First-principles data

Task: estimate the r²SCAN result for Ag$_{12}$AuCu [Cmmm, orthorhombic] (+1% uniaxial strain along [100]).
Answer: longest distance from Au to its first shell of neighbours 2.890 Å